Computed values

When LiCuO (I4/mmm) is calculated with HSE06 with independent particles, at long wavelengths, the long-wave birefringence by independent particles on HSE06's bands is 0.049 and the long-wave refractive index by independent particles on HSE06's bands is 2.10.